DFT results

Compound	Symmetry	Case	Method	Result
CaZrSi₂O₇	C2, No. 5	element: Ca	r2SCAN, harmonic, at constant volume	lattice specific heat at 298 K in the harmonic approximation (r2SCAN) 185 J/(mol K)
alpha-praseodymium metaborate (PrB3O6)	-	-	r2SCAN	vibrational entropy at 50 K 7 J/(mol K); vibrational entropy at 100 K 31 J/(mol K); vibrational entropy at 200 K 85 J/(mol K); vibrational entropy at 298 K 134 J/(mol K); vibrational entropy at 600 K 256 J/(mol K); vibrational entropy at 1000 K 367 J/(mol K)